- PrGaSb2 (space group C2221): r2SCAN+rVV10 (remark: 4f moments left out) net magnetic moment μ 0.0 μB per atom
- tetragonal Ba2YCu3O6: r²SCAN net magnetic moment μ 0.0 μB per atom
- beta-lithium iron(II) phosphate, element: Fe: PBEsol+U+V average Hubbard interaction ⟨U⟩ by the linear-response (LR) method 7.48 eV, mean linear-response V (metal–ligand) 0.99 eV, fraction of d character at the top of the valence band in PBEsol+U+V 18 %
- SbGaSe2Te (space group R3m), sheet, 2 layers: GGA-PBE (remark: doubtful: it includes the strain energy of another functional's geometry) energy of cleavage 0.0 J/m^2
- ordered Cu3Sn0.5Si0.5 (space group Pmm2): PET-MAD-S 1.6 (machine-learned potential) atomic volume 13 Å³/atom
- RuIrO4 (space group Cmmm): r²SCAN heat of formation -1.1 eV per atom
- Th2O2NF (space group R3m): HSE atomic volume 15 Å³/atom
- ordered In0.5Al0.5N (space group P3m1): GGA-PBEsol Debye temperature from elastic wave velocities 528.6 K
- Os3As4Te2 (space group P21/c): r²SCAN crystal density 10.90 g/cm3, ΔE vs. competing phases -32 meV atom⁻¹, atomisation energy per atom 4.76 eV per atom
- Lu4SO5 (space group C2): GGA-PBEsol static ε_r 18
- Pt2GaAl2 (space group P-3m1): GGA-PBEsol phonon contribution to the resistivity at T = 300 K along the best-conducting axis 6.46 uOhm cm, ratio of the resistivity along the least conductive direction to that along the most conductive 2.21, resistivity due to phonon scattering at 77 K, calculated with Ziman's formula 1.31 uOhm cm, phonon-limited TCR at 300 K 0.37 % per K, Drude transport lifetime τ_tr at T = 300 K 20.7 fs, unscreened plasma energy ħω_p calculated with the PBEsol functional 5.47 eV
- MgGeN2 (space group R3m), -0.75% biaxial strain in the (0001) plane: GGA-PBEsol length of lattice vector a 3.176 Å, c lattice constant 16.25 Å, crystal density 4.387 g/cm3, average nearest-neighbor distance ⟨d_NN⟩ 1.870 Å, ε_zz (z normal to the (0001) plane) 0.296 %; vs lab value: unstrained MgGeN2 (Pna21): density 4.41 g/cm³ (X-ray density, X-ray powder diffraction)
- MnFe3N4 (space group I-42m): r²SCAN crystal density 5.32 g/cm3, ΔE vs. competing phases 36 meV atom⁻¹, atomisation energy per atom 4.76 eV per atom, density of states at the Fermi level 0.33 per eV per atom
- beta-antimony dioxide, (001)-oriented surface, 9.1 Å thick film: r²SCAN work function 5.4 eV
- LiAl(SO4)2 (lithium aluminium sulfate) (space group C2): r²SCAN calculated energy band gap 6.6 eV
- BaMn2AcO6 (space group Fm-3m): r2SCAN+U heat of formation -2.8 eV per atom